Calculated properties

CdZnS₂ (space group R3m) by PET-MAD-S 1.6 (machine-learned potential) → unit-cell volume (hexagonal axes) 268.4 Å³, number of formula units Z 3
In₃Se₄ (space group R-3m) by r2SCAN+rVV10 → volume of the conventional unit cell (hexagonal axes, 21 atoms) 529.0 Å³
Sn₂O (space group I4₁/amd) by DFT (PBEsol) → cell volume (Z = 4) 229.9 Å³
rock-salt PbSe (space group Fm-3m) by SCAN → cell volume (8 atoms) 233.0 Å³, volume per atom 29.13 Å³
AuAg₉InSn (space group P4mm) by DFT (PBE) → cell volume (Z = 1) 227.0 Å³
BaSrAuZn (space group R3m) by r2SCAN meta-GGA → cell volume (hexagonal axes, 12 atoms) 449.2 Å³, volume per atom 37.43 Å³
beta-BeO by PBEsol+D3 → unit cell volume (Z = 4) 56.73 Å³, volume per atom 7.091 Å³
Ca₃Pd₄Al₄ (space group Immm) by r2SCAN meta-GGA → unit cell volume (22 atoms) 426.6 Å³, volume per atom 19.39 Å³
Ga₂NAs (space group P3m1) by DFT (PBE) → volume of the conventional unit cell 69.57 Å³, number of formula units Z 1
ScAl₃O₆ (space group R-3) by r2SCAN meta-GGA → conventional cell volume (hexagonal axes) 556.2 Å³, number of atoms in the cell 60, volume per atom 9.270 Å³
Au₂CdGeS₄ (space group I-42m) by PET-MAD-S 1.6 (machine-learned potential) → unit cell volume (Z = 2) 360.1 Å³
alpha-Ti₂O₃ by vdW-DF-cx → conventional cell volume (hexagonal axes, Z = 6) 307.2 Å³
K2HgTe (space group Fm-3m) by r2SCAN+rVV10 → cell volume V (16 atoms) 551.0 Å³, volume per atom 34.44 Å³
AlSe (space group Immm) by DFT-LDA → cell volume V 77.44 Å³, number of atoms in the cell 4, volume per atom 19.36 Å³
Cd₂ZnTe₃ (space group P3m1) by DFT (PBE) → volume of the conventional unit cell (Z = 1) 204.2 Å³, volume per atom 34.04 Å³
Sr₃AsP (space group P3m1) by PET-MAD-S 1.6 (machine-learned potential) (remark: doubtful: it relaxed to a cell whose proportions differ from the given one's by over 8%) → cell volume (Z = 1) 161.6 Å³
LuMnO3 (space group Pnma) by r2SCAN+U+rVV10 → cell volume 218.0 Å³, number of atoms in the cell 20, volume per atom 10.90 Å³
ScZr₂Bi (space group I-4) by r2SCAN meta-GGA → conventional cell volume 779.2 Å³, number of formula units Z 8
ZrNbC₂ (space group R-3m) by PET-OMAD-S (machine-learned potential) → cell volume V (hexagonal axes) 283.2 Å³, number of formula units Z 6, volume per atom 11.80 Å³
LaZnGa (space group P4/nmm) by r2SCAN meta-GGA → cell volume (Z = 2) 142.0 Å³
Rb₂ZrBr₆ (space group Fm-3m) by r2SCAN meta-GGA → unit cell volume (Z = 4) 1249 Å³
Li₃PO₄ (space group I-42m) by MS2 → conventional cell volume 150.8 Å³, number of atoms in the cell 16
Nb2NiSi2 (space group Immm) by optPBE-vdW → unit cell volume (Z = 2) 144.9 Å³
NdPt (space group Cmcm) by DFT (PBEsol) → cell volume V (Z = 4) 183.0 Å³